[r²SCAN+SOC] monoclinic Cu(C4H4N2)(SCN) (P21): relaxation-time-normalized electrical conductivity of the undoped crystal along its most conductive axis at 900 K = 0.0046 ×10¹⁸ per Ω m s, electrical conductivity divided by relaxation time (undoped, second-best conducting axis, 900 K) = 0.0018 ×10¹⁸ per Ω m s
[TPSS] tetragonal magnesium boron nitride (Mg3BN3) (P4/mmm), +3% biaxial strain in the (001) plane, other dimensions held (remark: doubtful: the gap is so narrow that the bands may be crossed or inverted): calculated direct band gap = 0.272 eV
[r²SCAN+U+rVV10] In3CrCl6 (R-3c): energy separation between the spin-up and spin-down valence band maxima = 0.00 eV, conduction band edge splitting ΔEc between spin channels = 1.17 eV
[r²SCAN+rVV10 with HSE06 band edges] orthorhombic bismuth(III) selenide (Pnma), As dopant on a Se site, site 4c at 0.37 0.25 0.55, in the growth that favours it most: defect formation enthalpy with the Fermi energy at midgap = 0.70 eV
[r2SCAN meta-GGA] triclinic SrGe2O5 (P-1): Sr root mean square displacement (1D RMSD) at 298 K = 0.079 Å, Ge root mean square displacement (1D RMSD) at 298 K = 0.062 Å, O root mean square displacement (1D RMSD) at 298 K = 0.078 Å
[r²SCAN with HSE06 band edges] brannerite-type CdV2O6 (C2/m), Si on V's site: unpaired electron count at charge +2 = 1, unpaired electron count at charge +1 = 0.00, unpaired electron count at charge -1 = 0.00
[r2SCAN meta-GGA] tetragonal BaCaLa2Pt (P4/mmm): calculated band-gap energy = 0.00 eV
[HSE06+SOC] tetragonal silver mercury iodide (Ag2HgI4) (I-4), hole carriers: highest power factor normalised by the relaxation time at 300 K = 7.1 ×10¹⁰ W/(m K² s), highest power factor normalised by the relaxation time at 600 K = 20 ×10¹⁰ W/(m K² s), highest power factor normalised by the relaxation time at 900 K = 34 ×10¹⁰ W/(m K² s)
[r²SCAN+SOC] orthorhombic ordered Cd0.2Zn0.8Te0.8S0.2 (Imm2), hole carriers: absolute Seebeck coefficient S(T = 300 K) at doping level N = 1e+18 cm⁻³ = 408 μV/K, absolute Seebeck coefficient S(T = 300 K) at doping level N = 1e+19 cm⁻³ = 225 μV/K, absolute Seebeck coefficient S(T = 300 K) at doping level N = 1e+20 cm⁻³ = 94 μV/K, absolute Seebeck coefficient S(T = 300 K) at doping level N = 1e+21 cm⁻³ = 27 μV/K
[DFT (PBEsol)] orthorhombic K4Ca2Cd2Bi3Sb (Fmm2) (remark: doubtful): hole effective mass mh* harmonically averaged over directions = 0.150 m_0
[r²SCAN+U] monoclinic Cs2PuI4Br2 (C2/m): first-neighbor distance r(Pu–Br) = 2.75 Å, first-neighbor distance r(Pu–I) = 3.01 Å, first-neighbor distance r(Cs–Br) = 3.76 Å
[r²SCAN+rVV10 with HSE06 band edges] monoclinic tin(II) monofluorophosphate (SnPO3F) (P21/c), O-on-F antisite: unpaired electron count at charge +1 = 0.00, unpaired electron count at charge 0 = 1, unpaired electron count at charge -1 = 0.00
[r²SCAN+rVV10] hexagonal C(0001)/HfIr3(111): interfacial work of separation = 0.599 J m-2, shortest nearest-neighbor distance across the interface = 2.24 Å, work function difference (film minus the substrate) = -0.824 eV
[r2SCAN meta-GGA] LuMn2Ga2C (P4/mmm): K0 = 117 GPa
[r2SCAN meta-GGA] orthorhombic Sc4O4S3 (Amm2): calculated Eg^dir = 1.93 eV
[HSE06 hybrid DFT] (10-11) rhombohedral Ti2FeNiSb2 surface (R3m), top layer Ni, then Sb, from the bulk band edges: surface IP = 4.52 eV
[r²SCAN+rVV10 with HSE06 band edges] Fm-3m TiN(100) on P-3m1 MgAl2C2(0001) (remark: this method failed a lab check: a barrier's change between two metals on one substrate): Schottky barrier to the conduction band = 1.52 eV, Schottky barrier to the valence band = 1.00 eV
[HSE06 hybrid DFT] monoclinic lanthanum oxyorthosilicate, Si vacancy: (0/-2) thermodynamic transition level above the valence band edge = 2.32 eV, (0/-2) thermodynamic transition level below the conduction band edge = 3.92 eV, (-2/-4) thermodynamic transition level above the valence band edge = 2.74 eV, (-2/-4) thermodynamic transition level below the conduction band edge = 3.50 eV
[DFT (PBEsol)] tetragonal MnCo3Pt2Ni2 (P-4m2), at 12 GPa: electronic density of states near the Fermi level (within about 0.2 eV) = 1.163 states/eV per atom, spin polarisation of the electronic states near the Fermi level = -7.60 %, highest spin magnetic moment among all atomic sites = 2.962 μB
[r2SCAN meta-GGA] hexagonal YPt2In (P63/mmc): ρ(300 K) = 23.0 μΩ·cm
[r²SCAN+rVV10 with HSE06 band edges] ZrB2(11-20) deposited on Dy2O2Te(101) (remark: this method failed a lab check: a barrier's change between two metals on one substrate; 4f levels left out): Schottky barrier to the conduction band = 0.604 eV, Schottky barrier to the valence band = 1.06 eV
[r²SCAN+rVV10] orthorhombic Sr4SbNTe (Cmcm): dE_g/dP = -69.2 meV/GPa, calculated dE_g/d ln V = 3.02 eV, calculated logarithmic volume derivative of the minimum direct bandgap = 2.84 eV, bulk modulus under hydrostatic loading = 43.6 GPa
[SCAN] tetragonal TaTi (P4/nmm), -1.5% biaxial strain in the (100) plane: electronic density of states near the Fermi level (within about 0.2 eV) = 1.695 states/eV per atom, Fermi velocity averaged over the Fermi surface = 3.482 10⁵ m/s, energy difference ΔE with respect to the unstrained lattice = 4.753 meV per atom, average in-plane normal stress (+ tensile, − compressive) = -2.364 GPa
[vdW-DF3-opt2] tetragonal TaHfMoRh (P4mm), on the lattice of TaNbMoRh: electronic density of states near the Fermi level (within about 0.2 eV) = 0.497 states/eV per atom